Computed values

Formula	Space group	Case	lab value	Theory	Result
CsCl-type InY	-	-	-	r2SCAN	ρ_calc 6.39 g/cm³; decomposition energy (negative if stable) 17 meV atom⁻¹; E_coh per atom 3.86 eV per atom; total density of states (TDOS) at E_F 0.46 per eV per atom
In4PN3	P-43m	-	-	PBEsol	ρ_calc 6.245 g/cm³; mean nearest-neighbour distance 2.233 Å; unit-cell parameter a 5.211 Å; average nearest-neighbor distance around P (CN = 4) 2.430 Å; average nearest-neighbor distance around N (CN = 4) 2.205 Å
MoYB4	Pbam	-	-	r2SCAN	ρ_calc 5.96 g/cm³; decomposition energy (negative if stable) -41 meV atom⁻¹; E_coh per atom 6.43 eV per atom
BeCuCs2F6	Pc	-	-	r2SCAN	ρ_calc 3.99 g/cm³; decomposition energy (negative if stable) 38 meV atom⁻¹; E_coh per atom 4.27 eV per atom
CoK2O3	Cmcm	-	-	r2SCAN+U	ρ_calc 2.85 g/cm³; decomposition energy (negative if stable) 31 meV atom⁻¹
ZrLi2P2	P-3m1	-	-	HSE06+D3	ρ_calc 3.50 g/cm³
TaSnF7	P21	-	-	r2SCAN+rVV10	ρ_calc 5.49 g/cm³; decomposition energy (negative if stable) -42 meV atom⁻¹; E_coh per atom 5.18 eV per atom
AlRh3NiSi3	P21	-	-	r2SCAN	ρ_calc 7.82 g/cm³; decomposition energy (negative if stable) 27 meV atom⁻¹; E_coh per atom 5.63 eV per atom; total density of states (TDOS) at E_F 0.08 per eV per atom
cesium trifluoride	I-42d	no spin	-	r2SCAN	ρ_calc 2.96 g/cm³; E_coh per atom 2.34 eV per atom
V2LiNaO6	C2	-	-	r2SCAN	ρ_calc 2.93 g/cm³; decomposition energy (negative if stable) 11 meV atom⁻¹; E_coh per atom 5.42 eV per atom
NaCl-type yttrium antimonide	-	-	density 5.97 g/cm³ (cubic), cohesive energy 911 kJ/mol (heats of formation)	r2SCAN	ρ_calc 5.85 g/cm³; decomposition energy (negative if stable) -307 meV atom⁻¹; E_coh per atom 4.73 eV per atom; total density of states (TDOS) at E_F 0.11 per eV per atom
NbRbB2O6	Cc	-	-	r2SCAN	ρ_calc 3.54 g/cm³; decomposition energy (negative if stable) -10 meV atom⁻¹; E_coh per atom 6.34 eV per atom
GaBe2Ti	Fm-3m	-	-	r2SCAN	ρ_calc 4.77 g/cm³; decomposition energy (negative if stable) 374 meV atom⁻¹; E_coh per atom 3.76 eV per atom; total density of states (TDOS) at E_F 0.34 per eV per atom
Li2Fe3MoO6	Cm	-	-	r2SCAN+U	ρ_calc 5.31 g/cm³
CoSr2O4	Ama2	-	-	r2SCAN	ρ_calc 4.56 g/cm³; decomposition energy (negative if stable) 39 meV atom⁻¹; E_coh per atom 5.09 eV per atom
ScRbCl4	Cmcm	-	-	r2SCAN+rVV10	ρ_calc 2.58 g/cm³; decomposition energy (negative if stable) 53 meV atom⁻¹; E_coh per atom 4.16 eV per atom
BaKSb	Pnma	-	-	r2SCAN	ρ_calc 4.01 g/cm³; E_coh per atom 2.79 eV per atom
Pt2In3	P-3m1	-	-	r2SCAN	ρ_calc 12.13 g/cm³; decomposition energy (negative if stable) 6 meV atom⁻¹; E_coh per atom 4.31 eV per atom; total density of states (TDOS) at E_F 0.20 per eV per atom
cubic boron arsenide	-	-1.5% uniaxial strain along [110]	unstrained BAs (F-43m): density 5.22 g/cm³	PBEsol	ρ_calc 5.279 g/cm³; mean nearest-neighbour distance 2.055 Å; minimum first-shell coordination distance d_min of B 2.055 Å; distance from boron to the furthest atom in its first coordination sphere 2.068 Å; avg. transverse strain ε_T 0.209 %
PaLiO3	Pm-3m	-	-	r2SCAN	ρ_calc 5.89 g/cm³; E_coh per atom 6.40 eV per atom
Ge3Si	I-42d	-	-	r2SCAN	ρ_calc 4.62 g/cm³; decomposition energy (negative if stable) 5 meV atom⁻¹
HgRuLu2	P4/mmm	-	-	r2SCAN	ρ_calc 12.88 g/cm³; decomposition energy (negative if stable) -38 meV atom⁻¹; E_coh per atom 4.43 eV per atom; total density of states (TDOS) at E_F 0.51 per eV per atom
PtGeP	P213	-	-	PBE	ρ_calc 9.47 g/cm³; decomposition energy (negative if stable) 103 meV atom⁻¹; E_coh per atom 4.68 eV per atom; total density of states (TDOS) at E_F 0.66 per eV per atom
BaRh3Cd2	P6/mmm	-	-	r2SCAN	ρ_calc 9.06 g/cm³; E_coh per atom 3.57 eV per atom; total density of states (TDOS) at E_F 0.85 per eV per atom
Cu2Li	P-3m1	-	-	optB86b-vdW	ρ_calc 6.13 g/cm³; decomposition energy (negative if stable) 51 meV atom⁻¹; total density of states (TDOS) at E_F 0.30 per eV per atom
AlThF7	P21	-	-	r2SCAN	ρ_calc 5.16 g/cm³; decomposition energy (negative if stable) 7 meV atom⁻¹; E_coh per atom 5.92 eV per atom
BiBO3	R-3c	-	-	r2SCAN	ρ_calc 6.82 g/cm³; decomposition energy (negative if stable) 17 meV atom⁻¹; E_coh per atom 5.37 eV per atom
AlInO3	Pm-3m	-	-	PBEsol	ρ_calc 6.335 g/cm³; mean nearest-neighbour distance 1.991 Å; unit-cell parameter a 3.678 Å; In-site bond length averaged over the 12 nearest neighbours 2.601 Å
Ru3GdSi2	P6/mmm	-	-	PBE	ρ_calc 8.76 g/cm³; decomposition energy (negative if stable) 96 meV atom⁻¹; E_coh per atom 6.15 eV per atom; total density of states (TDOS) at E_F 0.81 per eV per atom
ε-hafnium dihydride	-	-	density 11.37 g/cm³ (tetragonal, 298 K)	r2SCAN	ρ_calc 11.60 g/cm³; decomposition energy (negative if stable) -50 meV atom⁻¹; total density of states (TDOS) at E_F 0.15 per eV per atom
Lu4BiO4Br	Imma	-	-	r2SCAN	ρ_calc 9.60 g/cm³; decomposition energy (negative if stable) 9 meV atom⁻¹; E_coh per atom 6.28 eV per atom
Ti2Tc	I4/mmm	-	-	PBEsol	ρ_calc 7.03 g/cm³; total density of states (TDOS) at E_F 1.40 per eV per atom